Calculated properties

| Crystal | Space group | Case | Method | Result |
|---|---|---|---|---|
| Cs6GaSb3 | P21/m | (100) surface, ending in Cs over Cs and Cs, from the bulk band edges | r2SCAN+rVV10 | valence band maximum below the vacuum level 2.1 eV |
| C8H7NO4S | #2 | - | r2SCAN+rVV10 shifted to the HSE06 gap | refractive index in the long-wavelength limit 1.95; ε∞ 3.80; refractive index at 589 nm 2.15; zero-frequency electronic birefringence Δn(0) 0.775; 589 nm birefringence 1.176; direct absorption onset at α = 1 μm⁻¹ 2.70 eV |
| rutile-type OsO2 | - | - | PBEsol | magnetization M 0.0 μB/atom |
| orthorhombic Y2W3O12 | #60 | Zr_Y | r2SCAN with HSE06 band edges | charge-state transition level (+1/0) referenced to the VBM 5.08 eV; charge-state transition level (+1/0) under the CBM 1.08 eV; charge-state transition level (0/-1) referenced to the VBM 5.70 eV; charge-state transition level (0/-1) under the CBM 0.46 eV |